Cs₂SnF₂Br₄ in C2/m was studied in SevenNet-0+D3(BJ) (machine-learned potential), where its cell volume V equals 590.9 Å³ and its number of formula units Z equals 2. NbTiSi4 in C2/m was studied in PBEsol, where its cell volume V (Z = 4) equals 345.5 Å³. Within r2SCAN, LuHf₂TaO₈ in P2 is found to have a cell volume V of 147.8 Å³ and a number of formula units Z of 1. Within r2SCAN, Ba₈Cu₃Pd₃Zn₂ in P1 is found to have a cell volume V (Z = 1) of 527.2 Å³. Be (beryllium) in P6₃/mmc was studied in CHGNet 0.3.0 (machine-learned potential), where its cell volume V (2 atoms) equals 16.17 Å³. Sc₅Zr₅Ga₆ in Cm was studied in r2SCAN, where its cell volume V (32 atoms) equals 663.0 Å³. Within r²SCAN+D3(BJ), NaLiTa2O6 in R3 is found to have a cell volume V (hexagonal axes) of 335.1 Å³ and a number of formula units Z of 3. Within r²SCAN+rVV10, C₂₂F₁₄ (perfluoropentacene) in P2₁/c is found to have a cell volume V of 750.4 Å³ and a number of atoms in the cell of 72. WFe₂Ni in P4/mmm was studied in PBEsol, where its cell volume V (4 atoms) equals 45.77 Å³ and its volume per atom equals 11.44 Å³. Ti2AlC MAX phase in P63/mmc was studied in PET-OMat-S (machine-learned potential), where its cell volume V equals 112.0 Å³, its number of formula units Z equals 2 and its volume per atom equals 14.00 Å³. Within r²SCAN+rVV10, IrNi₃CuAl₅ in P4mm is found to have a cell volume V (Z = 1) of 122.5 Å³. Within r²SCAN+rVV10, CrTi3Se6S2 in P-3m1 is found to have a cell volume V of 248.2 Å³ and a number of formula units Z of 1. Within r²SCAN+D3(BJ), HfTiNbSe₆ in R3 is found to have a cell volume V (hexagonal axes) of 618.0 Å³ and a number of formula units Z of 3. Mn₃FePt₄ in P4/mmm was studied in HSE06 (remark: not the ground state; doubtful: the cell isn't fully relaxed), where its cell volume V (8 atoms) equals 120.5 Å³ and its volume per atom equals 15.06 Å³. MnP-type cobalt monophosphide was studied in r²SCAN+rVV10, where its cell volume V equals 89.76 Å³, its number of formula units Z equals 4 and its volume per atom equals 11.22 Å³. 4H-SiC in P63mc was studied in PBE+D3(BJ), where its cell volume V (8 atoms) equals 83.53 Å³ and its volume per atom equals 10.44 Å³.